Calculated properties

At the r2SCAN level, GaOSc4(100) surface (space group No. 63) (remark: perhaps lowered by a distortion) shows a γ_surf of 1.2 J/m^2.
According to r2SCAN, P substituting for Sb in Zr5Sb3As (space group P63/mcm) (1 in 12) has a substitutional energy of -0.4 eV.
At the r2SCAN+rVV10 level, O2Sc2Se (space group No. 164) (temperature: 300) shows a lattice contribution to the c-axis thermal conductivity at 300 K from Boltzmann transport theory at the r2SCAN level of 12.00 W/m-K.
According to HSE06, Bi3K2O18Os3Sc2Ti (space group No. 143) has a theoretical electronic band gap of 1.4 eV.
At the rev-vdW-DF2 level, Ga4SSe3 (space group No. 8) (shear strain of +0.75% between the [010] and [100] directions) shows a theoretical minimum direct energy gap of 0.844 eV.
According to r2SCAN+rVV10, a B3 BeTe(110)/trigonal Si3N4(10-10) junction has an interfacial work of separation of 1.73 J/m^2, a minimum interfacial distance of 1.59 Å and an interface dipole potential of 1.90 eV.
According to r2SCAN+SOC, free holes in AsBi3Te6 (space group No. 160) (remark: The undoped crystal's own electrons and holes change the coefficient by 10 μV/K or more up to 10¹⁹ per cm³ at 300 K, up to 10²⁰ at 600 K and up to 10²⁰ at 900 K, and the second set's often at heavier doping and lower temperature too. Those values, of which some even have their sign reversed, hang on the gap, and on giving electrons and holes the same relaxation time. r2SCAN usually makes a gap too narrow. HSE06 gives these bands a gap of 0.07 eV) has a Seebeck coefficient S at T = 600 K and doping concentration 1e+20 cm⁻³ of 144 μV K⁻¹.
At the HSE06 level, BaCoPZn (space group No. 129) shows a maximum absolute local magnetic moment on Co (atomic-sphere integration) of 0.82 Bohr magnetons.
According to PBEsol, Cr3V (space group No. 225) has a DOS near E_F (about ±0.4 eV) of 0.607 states/eV per atom, a shear modulus (VRH average) of 109.9 GPa, a polycrystalline Young's modulus (Hill) of 289.5 GPa, a highest zone-center phonon frequency of the computed cell of 332.9 cm⁻¹, an alloy formation energy referenced to the Im-3m phases of vanadium and chromium of -68.67 meV per atom and a ν_H of 0.317.
According to r2SCAN, BaBiNiO6 (space group No. 149) (same cell size and shape as BaPtBiO6) has a softest optical mode frequency at q = 0 (negative if unstable) of 61.55 cm⁻¹.
At the r2SCAN level, S8SrTa4 (space group No. 12) shows a number of electrons in occupied 5d states per Ta atom of 3.8, a number of electrons in occupied 3p states per S atom of 4.6 and a S 3p-band center vs. VBM (occupied states) of -3.73 eV.
According to r2SCAN+rVV10, PdRh2Te6 (space group P-31m) has a Drude plasma energy ħΩ_p of 4.71 eV, an rms band velocity at the Fermi level of 7.20 ×10⁵ m/s, a bulk resistivity × electron mean free path of 17.5 ×10⁻¹⁶ Ω m², a minimum plasma frequency of 3.99 eV, a maximum plasma energy ħω_p of 5.03 eV and a resistivity scaling figure of merit ρλ for the best axis of 15.5 ×10⁻¹⁶ Ω m².
According to PBEsol, Ba2Mg2As2O (space group P63/mmc) has a softest optical mode frequency at q = 0 (negative if unstable) of 44.39 cm⁻¹, a lattice thermal conductivity at 300 K, averaged over x, y and z of 3.464 W/m-K, an in-plane (⊥ c) lattice thermal conductivity at 300 K of 3.794 W/m-K, a lattice thermal conductivity κ_L along c at 300 K of 2.804 W/m-K and a direction-averaged lattice contribution to the thermal conductivity at 300 K with every element isotopically pure of 3.495 W/m-K.
At the r2SCAN level, BaO8SiV2 (space group No. 12) shows an E_above_hull of 35 meV per atom, a cohesive energy of the solid of 6.08 eV atom⁻¹ and a mass density of 3.88 g cm⁻³.
At the r2SCAN level, Pd2VO6 (space group P42/mnm) shows a maximum sphere-projected spin moment of 0.57 Bohr magnetons and a ΔE (lowest non-altermagnetic order minus lowest altermagnetic order) of -21 meV per magnetic atom.
According to r2SCAN, Ni3Pt4Rh2 (space group No. 12) has a single-crystal elastic constant C46 of -3.6 GPa.
According to HSE06, Mg3N4Re (space group No. 31) has a theoretical minimum direct band gap of 1.08 eV.
At the r2SCAN with HSE06 band edges level, Dy substituting for Ge in ordered BeGeAs1.5P0.5 (space group No. 5) (in the growth environment that most promotes this defect) shows a formation energy with the Fermi level at midgap of 2.68 eV.
At the PBEsol level, MoNi5 (space group No. 189) (at p = 5 GPa) shows a cell volume per atom of 11 Å³/atom.
According to BEEF-vdW, HfMn2Ga5 (space group I4/mmm) (spins ferromagnetic) has a theoretical electronic band gap of 0.0 eV.
At the r2SCAN+rVV10 level, a randomly mixed alloy of As2Te2.667Se0.333 (space group No. 12) shows a cell volume per atom of 29 Å³/atom.
According to optB86b-vdW, α-Cs3Sb2Cl9 (space group P321) has a ΔH_f of -1.6 eV atom⁻¹.
According to r2SCAN+rVV10, AgGeSn2Te4 (space group No. 10) has a single-crystal elastic constant C11 of 89.2 GPa, a single-crystal elastic constant C12 of 30.0 GPa, a single-crystal elastic constant C13 of 44.0 GPa, a single-crystal elastic constant C22 of 94.7 GPa, a single-crystal elastic constant C23 of 41.4 GPa and a single-crystal elastic constant C33 of 77.7 GPa.
According to r2SCAN+rVV10, a t-HfO2(001)/monoclinic TaON(100) junction has an interfacial work of separation of 3.26 J/m^2, a minimum interfacial distance of 2.03 Å and an interface dipole potential of -0.61 eV.
According to HSE06, In6Na9S16V (space group No. 3) has a cell volume per atom of 26 Å³/atom.
At the r2SCAN+D4 level, GaIn7S4Se4 (space group No. 156) (-1.5% uniaxial deformation along [0001]) shows a theoretical electronic band gap of 1.0 eV.
At the r2SCAN level, Al4In9La11 (space group No. 65) shows a number of electrons in occupied 5p states per In atom of 2.1, an indium 5p band centre (filled states only, Fermi level at zero) of -1.65 eV, a number of electrons in occupied 3p states per Al atom of 2.0 and an aluminum 3p band centre (filled states only, Fermi level at zero) of -1.79 eV.
According to r2SCAN+rVV10, a hexagonal PtSb(10-10)/orthorhombic PdS2(001) junction (remark: this method failed a lab check: work of separation) has an interfacial work of separation of 0.48 J/m^2.
According to r2SCAN, InSnF5 (space group Immm) (remark: has imaginary modes) has a most negative phonon frequency of -149 cm⁻¹, an upper limit of the phonon spectrum of 575 cm⁻¹ and a frequency of the highest longitudinal optical (LO) mode at the Γ point of 574 cm⁻¹.
At the r2SCAN level, PSeTi (space group No. 71) shows a d_NN(P–P) of 2.29 Å, a closest Ti–P contact distance of 2.60 Å and a closest Ti–Se contact distance of 2.62 Å.
According to r2SCAN+SOC, Ag2HgS3SnTe (space group No. 8) (remark: The undoped crystal's own electrons and holes change the coefficient by 10 μV/K or more up to 10¹⁹ per cm³ at 300 K, up to 10²⁰ at 600 K and up to 10²⁰ at 900 K, and the second set's often at heavier doping and lower temperature too. Those values, of which some even have their sign reversed, hang on the gap, and on giving electrons and holes the same relaxation time. r2SCAN usually makes a gap too narrow. HSE06 gives these bands a gap of 0.66 eV) has an undoped Seebeck coefficient at 300 K of -131 μV K⁻¹, an undoped Seebeck coefficient at 600 K of -73 μV K⁻¹ and an undoped Seebeck coefficient at 900 K of -61 μV K⁻¹.
At the r2SCAN level, C20CuHf8Nb4S16Ti20(0001) surface (space group No. 156) (slab: large) shows a H adsorption energy (r2SCAN) of 0.27 eV, a r²SCAN adsorption energy of OH of 0.83 eV and a ΔE(H*) − ΔE(OH*) computed with r2SCAN of -0.57 eV.